First-principles data

With DFT (PBEsol), we obtain for B2 ZrRu [Pm-3m] a coefficient of linear expansion at 300 K averaged over the three principal axes of 6.370 ×10⁻⁶ K⁻¹, a mean Gruneisen parameter ⟨γ⟩ (300 K) of 1.631, a Cp at 300 K of 47.94 J/(mol K) and an absolute entropy at 298.15 K of 63.10 J/(mol K).
With r2SCAN meta-GGA, we obtain for CaP2SrZn [Cmc2_1, No. 36] a vibrational entropy S_vib at T = 50 K of 16.0 J/(mol K), a vibrational entropy S_vib at T = 100 K of 53.0 J/(mol K), a vibrational entropy S_vib at T = 200 K of 117.5 J/(mol K), a vibrational entropy S_vib at T = 298 K of 162.0 J/(mol K), a vibrational entropy S_vib at T = 600 K of 246.0 J/(mol K) and a vibrational entropy S_vib at T = 1000 K of 309.0 J/(mol K).
With r2SCAN meta-GGA, we obtain for Au3In2Sb [Cmcm, No. 63] an E above hull of 4 meV/atom, a cohesion energy of 3.14 eV/atom, a density of states at the Fermi level of 0.31 per eV per atom, a Sommerfeld parameter γ from the bare DOS at EF of 4.38 mJ/(mol K²), a calculated density of 11.46 g/cc and a formation energy per atom including spin-orbit coupling of -0.212 eV/atom.
Calculations on trirutile F6GeLi2 with r2SCAN meta-GGA yield a vibrational entropy S_vib at T = 50 K of 9.0 J/(mol K), a vibrational entropy S_vib at T = 100 K of 37.8 J/(mol K), a vibrational entropy S_vib at T = 200 K of 110.7 J/(mol K), a vibrational entropy S_vib at T = 298 K of 174.6 J/(mol K), a vibrational entropy S_vib at T = 600 K of 312.3 J/(mol K) and a vibrational entropy S_vib at T = 1000 K of 423.0 J/(mol K).